Pt$_{2}$CuZn$_{8}$ (Immm) by DFT (r2SCAN) → electronic density of states at the Fermi level N(E$_{F}$) 0.25 per eV per atom
Ba3Sn9Bi2 (Immm) by DFT (r2SCAN) → electronic density of states at the Fermi level N(E$_{F}$) 0.44 per eV per atom
BaAgIn2Pb (I4mm) by DFT (r2SCAN) → electronic density of states at the Fermi level N(E$_{F}$) 0.26 per eV per atom
Sm$_{3}$Bi$_{7}$ (Immm) by r2SCAN+rVV10 → electronic density of states at the Fermi level N(E$_{F}$) 0.54 per eV per atom
BaScZn$_{10}$ (Pmmm) by DFT (r2SCAN) → electronic density of states at the Fermi level N(E$_{F}$) 0.33 per eV per atom
Mg$_{3}$CoAl$_{3}$Ge$_{2}$ (P$\bar{6}$2m) by DFT (r2SCAN) → electronic density of states at the Fermi level N(E$_{F}$) 0.22 per eV per atom
Sc$_{10}$C$_{3}$Bi$_{4}$ (I4/mmm) by DFT (r2SCAN) → electronic density of states at the Fermi level N(E$_{F}$) 0.69 per eV per atom
CaMnHf$_{2}$N$_{4}$ (Cmcm) by DFT (r2SCAN) → electronic density of states at the Fermi level N(E$_{F}$) 0.047 per eV per atom
Y$_{2}$Zn$_{15}$Ga$_{2}$ (R$\bar{3}$m) by DFT (r2SCAN) → electronic density of states at the Fermi level N(E$_{F}$) 0.21 per eV per atom
Ni3Ir2Pt2 (C2/m) by DFT (r2SCAN) → electronic density of states at the Fermi level N(E$_{F}$) 1.13 per eV per atom
Sr$_{3}$Ga$_{4}$Sn$_{4}$ (Immm) by DFT (r2SCAN) → electronic density of states at the Fermi level N(E$_{F}$) 0.32 per eV per atom
La$_{2}$Au$_{4}$InSi$_{3}$ (P$\bar{4}$m2) by DFT (r2SCAN) → electronic density of states at the Fermi level N(E$_{F}$) 0.33 per eV per atom
Y$_{3}$Pt$_{4}$Ge$_{6}$ (P2$_{1}$/m) by DFT (r2SCAN) → electronic density of states at the Fermi level N(E$_{F}$) 0.34 per eV per atom
Pd$_{6}$AuBi (P4/mmm) by DFT (r2SCAN) → electronic density of states at the Fermi level N(E$_{F}$) 0.69 per eV per atom
Au$_{5}$Bi$_{2}$Sb$_{2}$ (C2/m) by r2SCAN+rVV10 → electronic density of states at the Fermi level N(E$_{F}$) 0.36 per eV per atom
FeNb$_{3}$S$_{6}$ (P6$_{3}$22) by DFT (r2SCAN) → electronic density of states at the Fermi level N(E$_{F}$) 0.48 per eV per atom
SrCa$_{3}$Au$_{2}$ (Pmc2$_{1}$) by DFT (r2SCAN) → electronic density of states at the Fermi level N(E$_{F}$) 0.73 per eV per atom
Y7RuI12 (R-3) by r2SCAN+rVV10 → electronic density of states at the Fermi level N(E$_{F}$) 0.25 per eV per atom
Y6Ag5Sn (Immm) by DFT (r2SCAN) → electronic density of states at the Fermi level N(E$_{F}$) 0.60 per eV per atom
Na$_{6}$IrO$_{6}$(O$_{2}$) (P$\bar{1}$) by DFT (r2SCAN) → electronic density of states at the Fermi level N(E$_{F}$) 0.28 per eV per atom
MgHfZr (P4/nmm) by DFT (r2SCAN) → electronic density of states at the Fermi level N(E$_{F}$) 0.89 per eV per atom
FePtAl$_{2}$ (P4/mmm) by DFT (r2SCAN) → electronic density of states at the Fermi level N(E$_{F}$) 0.27 per eV per atom
Y$_{6}$SnSe$_{2}$S$_{3}$ (C2/m) by DFT (r2SCAN) → electronic density of states at the Fermi level N(E$_{F}$) 0.31 per eV per atom
Bi$_{5}$Rh$_{2}$O$_{12}$ (C2/m) by DFT (r2SCAN) → electronic density of states at the Fermi level N(E$_{F}$) 0.26 per eV per atom
Pt2IrRuLa8 (P2/m) by DFT (r2SCAN) → electronic density of states at the Fermi level N(E$_{F}$) 0.79 per eV per atom
Ba$_{2}$SrPt$_{4}$Sb$_{3}$ (P$\bar{4}$m2) by r2SCAN+rVV10 → electronic density of states at the Fermi level N(E$_{F}$) 0.42 per eV per atom
Ni2CuGa2 (P4/mbm) by DFT (r2SCAN) → electronic density of states at the Fermi level N(E$_{F}$) 0.41 per eV per atom
Zr$_{2}$Ti (Pnma) by DFT (r2SCAN) → electronic density of states at the Fermi level N(E$_{F}$) 0.96 per eV per atom
La2Cu3Au2 (C2/m) by DFT (r2SCAN) → electronic density of states at the Fermi level N(E$_{F}$) 0.51 per eV per atom
LaCoC2 (Amm2) by DFT (r2SCAN) → electronic density of states at the Fermi level N(E$_{F}$) 0.30 per eV per atom
YPt$_{2}$GaSi (P4/nmm) by DFT (r2SCAN) → electronic density of states at the Fermi level N(E$_{F}$) 0.47 per eV per atom
VMnCo$_{4}$Si$_{2}$ (R$\bar{3}$m) by DFT (r2SCAN) → electronic density of states at the Fermi level N(E$_{F}$) 0.43 per eV per atom